Simulation summary

Task: estimate the r2SCAN result for tetragonal KScCl$_2$F$_2$ (P4/mmm, tetragonal).
Answer: energy offset between the first and second valence bands 0.14 eV

Task: estimate the r2SCAN+rVV10 result for monoclinic CsLaSnSe$_3$ (P2$_1$/m, monoclinic).
Answer: size of the La NMR quadrupolar coupling C$_Q$ 21.3 MHz, highest NQR transition frequency for La 4.50 MHz, EFG tensor eigenvalue V$_{zz}$ for Sn -11.8 ×10²¹ V/m² and electric field gradient asymmetry η at the tin nucleus 0.12

Task: estimate the LDA result for trigonal Al$_2$WO$_6$ (P$\bar{3}$1m, trigonal).
Answer: hole effective mass (harmonic mean over directions) 0.800 m_0

Q: What does r2SCANh give for cubic Nd$_2$O$_3$?
A: The high-frequency relative permittivity is 3.79, the lowest optical phonon frequency at Γ is 79 cm-1 and the highest zone-centre phonon wavenumber with the longitudinal-optical (LO) correction is 576 cm-1.

Q: What does r2SCAN give for nabimusaite (KCa$_{12}$Si$_4$O$_{18}$(SO$_4$)$_2$F)?
A: The vibrational free energy F$_{vib}$ at T = 50 K is 77 meV per atom, the vibrational free energy F$_{vib}$ at T = 100 K is 75 meV per atom, the vibrational free energy F$_{vib}$ at T = 200 K is 67 meV per atom, the vibrational free energy F$_{vib}$ at T = 298 K is 51 meV per atom, the vibrational free energy F$_{vib}$ at T = 600 K is -31 meV per atom and the vibrational free energy F$_{vib}$ at T = 1000 K is -194 meV per atom.

Q: What does r2SCAN give for orthorhombic La$_2$Au$_4$Zn$_5$ (Fmmm, orthorhombic)?
A: The N(E$_F$) with SOC is 0.39 per eV per atom.

Q: What does r2SCAN give for Ti2CoIr2AgAl2 (P-4m2)?
A: The compression modulus is 195 GPa.

Task: estimate the HSE06 + SOC result for holes in orthorhombic GeS2 (Fdd2) (remark: The holes are so heavy that they may hop rather than move in bands, which the calculation assumes).
Answer: Seebeck coefficient (1e+18 cm⁻³ doping, 900 K) 851 μV K⁻¹, Seebeck coefficient (1e+19 cm⁻³ doping, 900 K) 653 μV K⁻¹, Seebeck coefficient (1e+20 cm⁻³ doping, 900 K) 455 μV K⁻¹ and Seebeck coefficient (1e+21 cm⁻³ doping, 900 K) 256 μV K⁻¹

Q: What does r2SCAN give for hexagonal Y$_5$Ir$_{19}$Si$_{12}$ (P$\bar{6}$2m, hexagonal)?
A: The average Bader volume of Y is 13.8 Å^3, the average Bader volume of Ir is 20.2 Å^3 and the average Bader volume of Si is 8.8 Å^3.

Q: What does r2SCAN give for trigonal InHfTaO$_6$ (P$\bar{3}$1c, trigonal) (temp. 600 K)?
A: The lattice thermal conductivity κ$_L$ of an individual 100 nm crystallite along the a axis is 3.1 W/(m·K), the κ$_L$ ∥ b (within one 100 nm grain) is 3.1 W/(m·K) and the lattice thermal conductivity along the c axis within a single 100 nm grain is 2.4 W/(m·K).

Task: estimate the r2SCAN result for orthorhombic Li$_3$AgSe$_2$ (Ibam, orthorhombic).
Answer: effective hole mass along the crystallographic c axis 0.48 m_0, m$_h$* (∥ a) 0.93 m_0 and effective hole mass parallel to b 0.97 m_0

Q: What does r2SCAN with HSE06 band edges give for ScGa2 on diamond(001) (remark: this method failed its lab check)?
A: The Schottky barrier to the conduction band is 4.10 eV and the Schottky barrier to the valence band is 1.20 eV.

Task: estimate the r2SCAN result for Ni4AlSi2 (P21/m).
Answer: imaginary part of the dielectric constant due to interband transitions at 0.5 eV 74, imaginary part of the dielectric constant due to interband transitions at 0.75 eV 49, imaginary part of the dielectric constant due to interband transitions at 1 eV 38, imaginary part of the dielectric constant due to interband transitions at 1.25 eV 24, imaginary part of the dielectric constant due to interband transitions at 1.5 eV 20 and imaginary part of the dielectric constant due to interband transitions at 2 eV 13

Task: estimate the HSE06 result for Li$_2$WO$_4$(IV).
Answer: calculated bandgap 5.26 eV
As measured, Li2WO4 (R-3) has an optical gap of 4.1 eV (direct-transition Tauc fit, Kubelka-Munk Tauc plot).

Q: What does rVV10 give for monoclinic ordered Zr$_{0.5}$Ti$_{0.5}$Te$_2$ (P2/m, monoclinic) (-3% uniaxial deformation along [001], cell otherwise fixed)?
A: The strain energy E$_s$ is 6.894 meV per atom and the σ$_{uniaxial}$ (tensile > 0) is -2.509 GPa.

Task: estimate the HSE06 result for a neutral missing vanadium atom (14-fold site) in tetragonal V$_4$W$_3$Cr (P4/mmm, tetragonal) (32 atoms per supercell, pure elements as reference) (remark: doubtful: it includes the strain energy of another functional's geometry).
Answer: formation energy 4.42 eV

Q: What does r2SCAN give for CsAu(NH3) (C2/c)?
A: The modulus of rigidity (G) is 5.9 GPa, the modulus of elasticity is 15.7 GPa, the Poisson coefficient is 0.32, the mass density is 5.33 g/cm^3, the B is 14.4 GPa and the Ranganathan–Ostoja-Starzewski anisotropy index is 0.79.

Q: What does r2SCAN+D4 give for rhombohedral AsSe$_2$ (R$\bar{3}$m, rhombohedral)?
A: The density of electronic states g(E) within roughly 0.2 eV on either side of the Fermi level is 0.511 states/eV per atom.

Task: estimate the r2SCAN+U+rVV10 result for monoclinic CoSn$_2$O$_6$ (P2, monoclinic).
Answer: mass density 6.37 g/cm^3 and energy relative to the most stable decomposition products 84 meV per atom

Task: estimate the r2SCAN result for monoclinic Ce$_2$Mo$_2$C$_3$ (C2/m, monoclinic).
Answer: modulus of rigidity (G) 86.7 GPa, modulus of elasticity 217 GPa, Poisson coefficient 0.25, mass density 7.94 g/cm^3, B 142 GPa and Ranganathan–Ostoja-Starzewski anisotropy index 0.35

Q: What does r2SCAN give for tetragonal MnPd$_7$Ge$_2$ (I4/mmm, tetragonal)?
A: The compression modulus is 157 GPa.

Q: What does r2SCAN give for trigonal CrMnInC (P$\bar{3}$m1, trigonal)?
A: The ρλ along the worst axis is 229 ×10⁻¹⁶ Ω m².

Q: What does r2SCAN+rVV10 give for trigonal ordered Cs$_{1.5}$Rb$_{0.5}$KAs (P3m1, trigonal)?
A: The EFG tensor eigenvalue V$_{zz}$ for Rb is -2.73 ×10²¹ V/m², the electric field gradient asymmetry η at the rubidium nucleus is 0.00, the size of the Rb NMR quadrupolar coupling C$_Q$ is 8.83 MHz and the highest NQR transition frequency for Rb is 4.41 MHz.

Q: What does HSE06 give for Sr4Ca4CuCo7O24 (Cm)?
A: The largest absolute integrated magnetization in any Co atomic sphere is 2.64 Bohr magnetons, the largest absolute integrated magnetization in any Cu atomic sphere is 0.36 Bohr magnetons and the largest absolute integrated magnetization in any O atomic sphere is 0.20 Bohr magnetons.